First-principles data

GeMoO4 (R-3m, rhombohedral)
functional: r2SCAN meta-GGA
total magnetic moment: 0.00 μB/formula unit

Sr8CaAu6O12 (P-421c)
functional: r2SCAN meta-GGA
total magnetic moment: 0.00 μB per formula unit

PtFe2Pd (P4/mmm, tetragonal)
functional: WC
total spin moment: 6.58 μB per formula unit

LaNiPN (P4/nmm, tetragonal)
functional: r2SCAN meta-GGA
magnetic moment: 0.00 μB per formula unit